Bi2Si3O6(BO3)2 (I213); r2SCAN meta-GGA; formation energy: -2.41 eV atom⁻¹
HgS₂O₇ (P2₁/c); r2SCAN meta-GGA; high-frequency dielectric constant ε_∞ (r2SCAN): 2.83